| compound | space group | functional | redness a* less yellowness b* |
|---|---|---|---|
| YSiS | P4/nmm, no. 129 | r2SCAN | -30 |